DFT (PBEsol) gives the (011) surface of Ti3P (Pnma) a workfunction of 3.50 eV. Experimentally, BeO (bromellite (wurtzite type), P63mc) has a refractive index of 1.719 (at 589 nm). Experimentally, BeO (wurtzite, P63mc) has an exciton binding energy of 175 meV. HSE06+BSE predicts that beta-beryllium oxide has a binding energy of the lowest zero-momentum exciton of 0.737 eV and an index of refraction at 589 nm (excitons included) of 1.756. DFT (r2SCAN) gives Ce5CmN6 (C2/m) a volume of 16.3 Å³/atom. hybrid DFT (HSE06) predicts that sodium hexathiohypodiphosphate (C2/m) has a calculated lowest direct bandgap of 4.19 eV and a calculated electronic band gap E_g with SOC included of 3.85 eV. DFT (r2SCAN) predicts that neodymium ruthenium silicide (NdRu2Si2) (I4/mmm) has an average QTAIM charge of Nd of 1.65 e, an average QTAIM charge of Ru of -1.05 e and an average QTAIM charge of Si of 0.22 e. r2SCAN+U predicts that norrishite (KLiMn2Si4O12) (T = 300 K) has an a-axis κ_ph within one 100 nm crystallite of 7.3 W m-1 K-1, a b-axis lattice thermal conductivity of a single 100 nm grain of 7.5 W m-1 K-1 and a κ_L ∥ c (within one 100 nm grain) of 0.80 W m-1 K-1. hybrid DFT (HSE06) predicts that yttrium tantalum boride (YTaB4) (P6/mmm) (fixed YVB4 cell) has a calculated band gap of 0.00 eV. DFT (r2SCAN) gives the Ca-Pt-Au-Sn compound Ca2Pt3AuSn4 (P-4m2) a ρλ along the worst axis of 44.8 ×10⁻¹⁶ Ω m². r2SCAN+rVV10 predicts that a-Hf0.36Si0.26Nb0.23Y0.15O2.04 (remark: a learned potential made the glass; this method failed its lab check; its conductivities tend to be low) has a κ_AF at 600 K of 0.852 W m-1 K-1. MACE-MPA-0 (machine-learned potential) predicts that Rb3P (P63/mmc) has an isotropic shear modulus μ (Hill approximation) of 6.40 GPa, a Young's modulus (Voigt–Reuss–Hill average) of 16.61 GPa, an elastic constant C11 of 27.82 GPa, an elastic constant C12 of 15.51 GPa, an elastic constant C13 of 4.96 GPa and an elastic constant C33 of 21.39 GPa. r2SCAN+rVV10 gives sodium thallium titanium chloride (NaTlTiCl6) (P312) a titanium electric field gradient (V_zz) of -0.21 ×10²¹ V/m², an EFG asymmetry parameter η at the Ti site of 0.00, a Ti NQCC (absolute value) of 1.23 MHz, a highest pure quadrupole resonance frequency of titanium of 0.264 MHz, a chlorine electric field gradient (V_zz) of 9.20 ×10²¹ V/m² and an EFG asymmetry parameter η at the Cl site of 0.21. DFT (r2SCAN) predicts that KPuO(PO4) (C2/c) has an electron effective mass for density of states calculations of 8.4 m_0, an effective conduction band density of states (300 K) of 6.1e+20 cm^-3, an E(next same-spin CB) − E(lowest CB) of 0.16 eV, a separation between E_c↑ and E_c↓ of 1.38 eV, a m_h of 6.3 m_0 and a m*_DOS,h of 11 m_0.